Simulation summary

According to MACE-MPA-0 (machine-learned potential), MnCo2Pt8 (space group C2/m) has a Voigt–Reuss–Hill shear modulus of 87.70 GPa, a Hill-averaged Young's modulus of 234.2 GPa, a Poisson's ratio (Hill) of 0.335, a longitudinal wave velocity of the polycrystalline aggregate of 4.472 km/s, a polycrystalline transverse sound velocity of 2.225 km/s and a Debye temperature from elastic constants of 303.0 K.